Computed values

formula  symmetry  system  functional  remark  result
AgZn$_2$BO$_4$  I-42m, tetragonal  -  r2SCAN  signs depend on the cell's orientation  ionic Pockels coefficient r63 -0.84 pm/V; ionic Pockels coefficient r41 -0.60 pm/V
CdSiAsP  I212121  Al on Si's site  r2SCAN with HSE06 band edges  -  trap level E$_t$ − E$_v$ (-/0) 0.03 eV; trap depth E$_c$ − E$_t$ (-/0) 1.82 eV